[r2SCAN+SOC] Zn4OS3 in P-43m, electrons: S (300 K, doping 1e+18 cm⁻³) = -289 μV/K, S (300 K, doping 1e+19 cm⁻³) = -118 μV/K, S (300 K, doping 1e+20 cm⁻³) = -32 μV/K
[r2SCAN+rVV10 shifted to the HSE06 gap] TlPHSe3 in C2/m: refractive index at 589 nm for light polarized along b = 2.86, RI at 589 nm (vibration direction 21° from a) = 3.03, n at 589 nm along the indicatrix axis 38° from the crystallographic c axis = 3.17
[HSE06] Hf2N2S in Immm, interstitial Hf (remark: further charges may be stable): (0/+1) charge transition level above the VBM = 2.92 eV, (0/+1) charge transition level below the CBM = 0.29 eV
[r²SCAN] CsHSO4 (cesium bisulfate) in P2_1/c: constant-volume specific heat (Cv, 298 K) = 0.464 J g⁻¹ K⁻¹
[r2SCAN+D4] nantokite (copper(I) chloride): static relative permittivity = 6.7; vs experiment: static permittivity 10
[HSE06] Ni3Mg2Ge in P6_3/mmc: computed VBM–CBM gap = 0.00 eV
[HSE06] SmBa2SbO6 in Fm-3m, mobile holes (h⁺): S (600 K, doping 1e+18 cm⁻³) = 821 μV/K, S (600 K, doping 1e+19 cm⁻³) = 623 μV/K, S (600 K, doping 1e+20 cm⁻³) = 425 μV/K, S (600 K, doping 1e+21 cm⁻³) = 228 μV/K
[r2SCAN+SOC] RhCo2Sc4 in R-3m: local orbital moment on Rh for spin quantisation along the a axis = 0.005 μ_B, orbital moment per Co atom for M ∥ [0.50 1 0.27] = 0.037 μ_B, orbital moment per Rh atom for M ∥ [0.50 1 0.27] = 0.005 μ_B
[r²SCAN] Au5Pd2Li in I4/mmm: C_abs/V of a small sphere in water (400–700 nm) = 24 μm²/μm³, C_abs/V of a small sphere in water (700–1350 nm) = 4.8 μm²/μm³
[r2SCAN+rVV10] LaSb(100)/HgCdTe2(001) [zincblende (100)] stack: minimum atom–atom distance between film and substrate = 3.16 angstrom, interface dipole = -0.75 eV
[r²SCAN] Zr2Pt2GaBi in I-42d, at 300 K: κL along a in a single 100 nm grain = 4.6 W/(m·K), b-axis κph within one 100 nm crystallite = 4.6 W/(m·K), grain-interior phonon thermal conductivity parallel to c at 100 nm grain size = 4.0 W/(m·K)
[r²SCAN] Cr2GaC in P63/mmc, Cr 2p core level, reference: chromium, in space group 229: binding energy below the Fermi energy = 573.77 eV, ΔBE = -0.49 eV, initial-state BE shift = -0.52 eV, BE shift due to core-hole screening = 0.03 eV
[r2SCAN with HSE06 band edges] Ba3AlB3O9 in R-3, vacant O site, Wyckoff position 18f (0.04, 0.14, 0.38): zero-phonon line for hole capture in charge state 0 = 3.56 eV, reorganization energy for hole capture by the q = 0 defect = 1.54 eV, average phonon energy ⟨ħω⟩ for hole trapping at a defect of charge 0 = 86 meV, classical barrier ΔEb for non-radiative hole capture in the 0 charge state = 0.65 eV, PL peak position for radiative hole capture by the 0 charge state = 2.01 eV, PL band width W(300 K) for hole capture by the 0 state = 0.89 eV
[r2SCAN+rVV10] NiAs(10-10)/Si2CN4(100) stack (remark: this method failed a lab check: work of separation): work of separation W_sep = 0.75 J m⁻²
[PET-MAD-S 1.6 (machine-learned potential)] ordered K0.5Li0.5BeSb in P-3m1: volume per atom = 21.8 A^3/atom
[r²SCAN] Co5Fe2 in P-1: density of states at the Fermi energy = 0.77 per eV per atom
[r²SCAN] AcTcPO in P4/nmm: minimum technetium–phosphorus bond distance d_min = 2.35 angstrom, minimum actinium–oxygen bond distance d_min = 2.46 angstrom
[r²SCAN] ULu6O12 in R-3: modulus of elasticity in shear = 63.0 GPa, modulus of elasticity = 166 GPa, Poisson's ratio ν = 0.32, density = 9.69 g/cm³, bulk modulus of elasticity = 155 GPa, universal anisotropy = 0.83
[r²SCAN] AlCuGe2S6 in C2/c: bulk elastic modulus = 27 GPa
[r²SCAN] Zn3Au5 in P4/mmm: Au 5d PDOS per atom integrated over occupied states = 9.8, Au 5d-band center vs. EF (occupied states) = -4.86 eV, Zn 3d PDOS per atom integrated over occupied states = 10, Zn 3d-band center vs. EF (occupied states) = -7.87 eV
[r2SCAN+rVV10 with HSE06 band edges] PbSe(110) with a La2Hf2O7(110) overlayer: valence band discontinuity ΔEv (positive if higher in La2Hf2O7) = -2.47 eV
[r²SCAN] Sn3Zr2Y4N3 in C2/c: Fermi-level DOS including spin-orbit effects = 0.30 per eV per atom
[r2SCAN+rVV10] Sn25.5Al9.4O65.1 glass (remark: a learned potential made the glass): average Born effective charge of Al = 3.01 e, average Born effective charge of O = -2.03 e, average Born effective charge of Sn = 4.07 e
[r2SCAN+rVV10] C19H14N2 in P-1: volume per atom = 9.5 A^3/atom
[r²SCAN] LiKO in Cmce: energy above the ground-state hull = 8 meV per atom, cohesion energy = 3.32 eV per atom, density = 2.36 g/cm³
[r²SCAN] CuCoLa in P2_1/c: closest Co–Co contact distance = 2.29 angstrom, minimum cobalt–copper bond distance d_min = 2.51 angstrom, minimum lanthanum–cobalt bond distance d_min = 2.84 angstrom
[r²SCAN] TiCrMnIr in F-43m: magnitude of ms(Ti) with SOC = 0.45 μ_B, magnitude of ms(Cr) with SOC = 2.64 μ_B, magnitude of ms(Mn) with SOC = 3.83 μ_B, magnitude of ms(Ir) with SOC = 0.27 μ_B, total spin moment M_spin with spin–orbit coupling (SOC) = 1.98 μB per formula unit
[r²SCAN] YTeBr in P4/nmm (remark: doubtful): hole eff. mass (directional harmonic avg.) = 0.410 mₑ
[AM05] Pd2ZrCa in P4/mmm: volume per atom = 20.1 A^3/atom
[EV93] Ga2Y2Sc3N7 in R3m, +2.4% (0001) biaxial strain, out-of-plane dimension fixed: conduction-band effective mass = 0.42 mₑ
[GGA-PBEsol] SnInTa6 in Pm-3: computed VBM–CBM gap = 0.00 eV
[r²SCAN] ZnPtMg2 in I-4m2: real relative permittivity (n² − k²) at 633 nm = -6.9, optical dielectric constant (imaginary part, 633 nm) = 26